[DFT (r2SCAN)] RhZr3S6 [R-3]: EFG Vzz (Rh) = 2.01 ×10²¹ V/m², EFG asymmetry (Rh) = 0.00, EFG Vzz (S) = 5.71 ×10²¹ V/m², EFG asymmetry (S) = 0.40, S quadrupolar coupling constant CQ (absolute value) = 9.57 MHz, position of the highest-frequency peak in the sulfur NQR spectrum = 4.91 MHz
[DFT (r2SCAN)] Ca2YAu2 [P4/mbm]: EFG Vzz (Ca) = -1.46 ×10²¹ V/m², EFG asymmetry (Ca) = 0.92, Ca quadrupolar coupling constant CQ (absolute value) = 1.44 MHz, position of the highest-frequency peak in the calcium NQR spectrum = 0.280 MHz, EFG Vzz (Y) = 3.87 ×10²¹ V/m², EFG asymmetry (Y) = 0.00
[r²SCAN+rVV10] CrTeSe [C2/m]: EFG Vzz (Te) = 14.5 ×10²¹ V/m², EFG asymmetry (Te) = 0.78, EFG Vzz (Se) = 6.10 ×10²¹ V/m², EFG asymmetry (Se) = 0.96
[DFT (r2SCAN)] MnPd6Sb [P4/mmm]: EFG Vzz (Mn) = -0.87 ×10²¹ V/m², EFG asymmetry (Mn) = 0.24, Mn quadrupolar coupling constant CQ (absolute value) = 6.98 MHz, position of the highest-frequency peak in the manganese NQR spectrum = 2.07 MHz, EFG Vzz (Sb) = -0.18 ×10²¹ V/m², EFG asymmetry (Sb) = 0.29
[r²SCAN+U] BaCo2Sn2O7 [C2/m]: EFG Vzz (Ba) = -5.07 ×10²¹ V/m², EFG asymmetry (Ba) = 0.02, Ba quadrupolar coupling constant CQ (absolute value) = 29.0 MHz, position of the highest-frequency peak in the barium NQR spectrum = 14.5 MHz, EFG Vzz (Co) = 9.86 ×10²¹ V/m², EFG asymmetry (Co) = 0.14
[DFT (r2SCAN)] Bi2GaAlO6 [P21/c]: EFG Vzz (Bi) = -13.4 ×10²¹ V/m², EFG asymmetry (Bi) = 0.16, Bi quadrupolar coupling constant CQ (absolute value) = 137 MHz, position of the highest-frequency peak in the bismuth NQR spectrum = 22.7 MHz, EFG Vzz (Ga) = -0.20 ×10²¹ V/m², EFG asymmetry (Ga) = 0.85
[DFT (r2SCAN)] KNa2NiO2 [I4/mmm]: EFG Vzz (K) = -2.04 ×10²¹ V/m², EFG asymmetry (K) = 0.12, K quadrupolar coupling constant CQ (absolute value) = 2.98 MHz, position of the highest-frequency peak in the potassium NQR spectrum = 1.49 MHz, EFG Vzz (Na) = 2.60 ×10²¹ V/m², EFG asymmetry (Na) = 0.22
[DFT (r2SCAN)] Mg6InSn12 [R-3]: EFG Vzz (Mg) = 0.51 ×10²¹ V/m², EFG asymmetry (Mg) = 0.61, Mg quadrupolar coupling constant CQ (absolute value) = 2.45 MHz, position of the highest-frequency peak in the magnesium NQR spectrum = 0.693 MHz, EFG Vzz (In) = 6.16 ×10²¹ V/m², EFG asymmetry (In) = 0.00
[DFT (r2SCAN)] GdRhZn [Pnma]: EFG Vzz (Zn) = -2.19 ×10²¹ V/m², EFG asymmetry (Zn) = 0.40, Zn quadrupolar coupling constant CQ (absolute value) = 6.46 MHz, position of the highest-frequency peak in the zinc NQR spectrum = 1.88 MHz
[DFT (r2SCAN)] Rb2SeOF4 [Cmcm]: EFG Vzz (Se) = -51.6 ×10²¹ V/m², EFG asymmetry (Se) = 0.01, EFG Vzz (O) = 14.6 ×10²¹ V/m², EFG asymmetry (O) = 0.04, O quadrupolar coupling constant CQ (absolute value) = 9.04 MHz, position of the highest-frequency peak in the oxygen NQR spectrum = 2.71 MHz
[DFT (r2SCAN)] SrPd5Sb3 [Cmcm]: EFG Vzz (Sr) = -0.40 ×10²¹ V/m², EFG asymmetry (Sr) = 0.79, Sr quadrupolar coupling constant CQ (absolute value) = 2.93 MHz, position of the highest-frequency peak in the strontium NQR spectrum = 0.463 MHz
[DFT (r2SCAN)] V2Ru5Ge [Pbam]: EFG Vzz (V) = -2.17 ×10²¹ V/m², EFG asymmetry (V) = 0.84, V quadrupolar coupling constant CQ (absolute value) = 2.72 MHz, position of the highest-frequency peak in the vanadium NQR spectrum = 0.539 MHz, EFG Vzz (Ge) = 5.58 ×10²¹ V/m², EFG asymmetry (Ge) = 0.08